Ti₅Ag [Cmmm, orthorhombic] / r2SCAN / volume of the unit cell (Z = 2) 205.9 Å³
Mn₂PtBr₈ [C2/m, monoclinic] / r²SCAN+U+rVV10 / volume of the unit cell (22 atoms) 648.8 Å³
InAlPAs [Pmm2, orthorhombic] / PET-MAD-S 1.6 (machine-learned potential) / volume of the unit cell 193.7 Å³ / number of formula units Z 2
Zn₃BeN₂O [P4/mmm, tetragonal] / HISS / volume of the unit cell 70.16 Å³ / number of atoms in the cell 7
Co₂Ni₆Si₃Ge [P3m1, trigonal] / PET-OMat-S (machine-learned potential) / volume of the unit cell 133.1 Å³ / number of formula units Z 1
gallium(II) oxide [Immm, orthorhombic] / r2SCAN / volume of the unit cell 107.7 Å³ / number of atoms in the cell 8 / volume per atom 13.47 Å³
FeNi₈Au₂ [C2/m, monoclinic] / MACE-MPA-0 (machine-learned potential) / volume of the unit cell 271.7 Å³ / number of formula units Z 2 / volume per atom 12.35 Å³
M'-yttrium orthotantalate / HSEsol+SOC / volume of the unit cell (Z = 2) 143.2 Å³